crystal & symmetry & system & method & remark & electron effective mass m* [m₀] & experimental value \\
\hline
LiRbKSb & F-43m, cubic & - & DFT (r2SCAN) & - & 0.13 & - \\
LiGdSe2 & I4_1/amd, tetragonal & - & DFT (r2SCAN) & - & 0.75 & - \\
BiZnF5 & P21/c & - & DFT (r2SCAN) & - & 0.77 & - \\
NaCl-type strontium monoxide & - & (110) biaxial strain, ε = +2% & DFT-PBEsol & - & 0.51 & unstrained SrO (Fm-3m): electron mass = 0.77 m_e (polaron, Hall mobility) \\
Tl2CdSe4 & I-4, tetragonal & - & r2SCAN+rVV10 & - & 0.09 & - \\
SrH4O2Br2 & C2/m, monoclinic & - & SG4 & - & 0.45 & - \\
BiInO2S & P4mm, tetragonal & - & BEEF-vdW & doubtful & 0.41 & - \\
CsSrCrO4 & P2_1/m, monoclinic & - & r2SCAN+U & - & 5.00 & - \\
BaSbO2Cl & Cmcm & - & DFT (r2SCAN) & - & 0.91 & - \\
K2TaNbO6 & R3m, rhombohedral & 1/1 superlattice & DFT (r2SCAN) & - & 0.58 & - \\
KMn5S8 & P-1, triclinic & - & DFT (r2SCAN) & - & 1.20 & - \\
ZnAlNO & Pca21 & - & AK13 & - & 0.37 & - \\